Simulation summary

Calculations on monoclinic Ba3Pd4SrTe4 (space group C2) ((010) in-plane biaxial strain of +1.5%) with DFT (r2SCAN) yield a longest distance from Te to its first shell of neighbours of 2.731 Å and a strain normal to the (010) plane of -1.108 %. Calculations on Hf2ZrSe4Te2 (space group Cm) (at 6 GPa) with r2SCAN+D3(BJ) yield a longest distance from Te to its first shell of neighbours of 2.846 Å and a change in volume of -12.59 %. With DFT (r2SCAN), we obtain for BeZnSeTe (space group Pmm2) (+3.6% uniaxial strain along [001]) a longest distance from Te to its first shell of neighbours of 2.611 Å and a mean transverse strain of -1.134 %. With DFT (r2SCAN), we obtain for Li2CdSiSe2STe (space group Cm) (+0.8% biaxial strain in the (001) plane) a longest distance from Te to its first shell of neighbours of 2.838 Å and a strain normal to the (001) plane of -0.978 %.